DFT results

When conduction-band electrons in Cu$_{2}$MgSe$_{2}$ (space group #166) is calculated with r2SCAN with spin–orbit coupling (remark: The undoped crystal's own electrons and holes change the coefficient by 10 μV/K or more up to 10¹⁸ per cm³ at 900 K, and the second set's often at heavier doping and lower temperature too. Those values hang on the gap, and on giving electrons and holes the same relaxation time. r2SCAN usually makes a gap too narrow. HSE06 gives these bands a gap of 1.27 eV), the Seebeck coefficient (1e+18 cm⁻³ doping, 300 K) is -204 μV K⁻¹ and the Seebeck coefficient (1e+19 cm⁻³ doping, 300 K) is -68 μV K⁻¹.
When holes in Ag$_{2}$GaBSe$_{4}$ (space group #82) is calculated with HSE06 with spin–orbit coupling, the Seebeck coefficient (1e+18 cm⁻³ doping, 300 K) is 541 μV K⁻¹, the Seebeck coefficient (1e+19 cm⁻³ doping, 300 K) is 352 μV K⁻¹, the Seebeck coefficient (1e+20 cm⁻³ doping, 300 K) is 206 μV K⁻¹ and the Seebeck coefficient (1e+21 cm⁻³ doping, 300 K) is 89 μV K⁻¹.
We ran r2SCAN with spin–orbit coupling on conduction-band electrons in HfAl$_{4}$C$_{4}$ (space group #164) (remark: The undoped crystal's own electrons and holes change the coefficient by 10 μV/K or more up to 10²⁰ per cm³ at 300 K, up to 10²¹ at 600 K and up to 10²¹ at 900 K, and the second set's often at heavier doping and lower temperature too. Those values, of which some even have their sign reversed, hang on the overlap, and on giving electrons and holes the same relaxation time. r2SCAN can close a real gap) and found that its Seebeck coefficient (1e+18 cm⁻³ doping, 300 K) is 1 μV K⁻¹, its Seebeck coefficient (1e+19 cm⁻³ doping, 300 K) is 1 μV K⁻¹ and its Seebeck coefficient (1e+21 cm⁻³ doping, 300 K) is -7 μV K⁻¹.
When holes in Ca$_{4}$PtO$_{6}$ (space group #167) is calculated with HSE06 with spin–orbit coupling (remark: The holes are so heavy that they may hop rather than move in bands, which the calculation assumes), the Seebeck coefficient (1e+18 cm⁻³ doping, 300 K) is 778 μV K⁻¹, the Seebeck coefficient (1e+19 cm⁻³ doping, 300 K) is 579 μV K⁻¹, the Seebeck coefficient (1e+20 cm⁻³ doping, 300 K) is 380 μV K⁻¹ and the Seebeck coefficient (1e+21 cm⁻³ doping, 300 K) is 177 μV K⁻¹.